## corundum-type V2O3
r²SCAN results
conventional cell volume (hexagonal axes): 297.3 Å³
number of formula units Z: 6

## europium nickel silicide EuNi9Si4 (I4/mcm)
PBE+U results
conventional cell volume (Z = 4): 702.2 Å³
volume per atom: 12.54 Å³

## NbK3O2S2 (Fmm2)
PBEsol results
unit cell volume (Z = 4): 847.2 Å³

## Ti3Zr3Si2P (P-62m)
PBEsol results
cell volume V (9 atoms): 150.6 Å³
volume per atom: 16.74 Å³

## Pd5ZnBi (P4/mmm)
PBEsol results
unit cell volume (Z = 1): 116.8 Å³

## silver platinum oxide AgPt3O4 (Pm-3n)
r²SCAN results
cell volume V (Z = 2): 191.0 Å³
volume per atom: 11.94 Å³

## NbRu3 intermetallic (I4/mmm)
optB88-vdW results
unit cell volume: 118.9 Å³
number of formula units Z: 2

## Au5SbS4 (P2_1/c)
r2SCAN+rVV10 results
conventional cell volume: 912.8 Å³
number of atoms in the cell: 40

## CoPtCu (P4/nmm)
HSE06 results
unit cell volume: 78.91 Å³
number of atoms in the cell: 6

## SnSi (I-4m2)
PET-OMAD-S (machine-learned potential) results
unit cell volume (12 atoms): 319.1 Å³

## LaYBi intermetallic (P4/nmm)
PBEsol results
unit cell volume (6 atoms): 188.5 Å³

## PtCuGa intermetallic (F-43m)
MACE-MPA-0 (machine-learned potential) results
unit-cell volume (Z = 4): 193.0 Å³

## MoSnSSe3 (P3m1)
PBE+D3(BJ) results
cell volume (6 atoms): 128.7 Å³

## TiW2Cu intermetallic (P4mm)
r²SCAN results
unit cell volume: 60.01 Å³
number of formula units Z: 1

## La6P3OS2 (C2/m)
r2SCAN+rVV10 results
unit cell volume: 599.3 Å³
number of atoms in the cell: 24

## tantalum carbide Ta3C2 (R-3m)
r²SCAN results
unit cell volume (hexagonal axes): 382.2 Å³
number of atoms in the cell: 30

## hafnium zirconium sulfide Hf3ZrS8 (R-3m)
rev-vdW-DF2 results
volume of the unit cell (hexagonal axes): 816.0 Å³
number of formula units Z: 3

## Y4GeSeS2 (P2/m)
r²SCAN results
conventional cell volume: 184.2 Å³
number of formula units Z: 1

## TlCs4SbCl12 (I4_1/amd)
r2SCAN+rVV10 results
conventional cell volume (72 atoms): 2192 Å³
volume per atom: 30.44 Å³

## zirconium nickel silicide ZrNi6Si6 (P6/mmm)
GFN1-xTB (tight binding) results
volume of the unit cell: 184.5 Å³
number of atoms in the cell: 13

## lead tungsten oxide Pb2WO5 (C2/m)
r²SCAN results
unit cell volume: 564.8 Å³
number of atoms in the cell: 32
volume per atom: 17.65 Å³

## Li2GaBTe4 (I-4)
r²SCAN results
cell volume (16 atoms): 429.7 Å³
volume per atom: 26.86 Å³

## titanium germanide TiGe2 (I4/mmm)
LDA results
cell volume: 92.43 Å³
number of atoms in the cell: 6

## ordered Cd0.4Hg0.6S0.6Se0.4 (Imm2)
PBEsol results
unit-cell volume (20 atoms): 528.6 Å³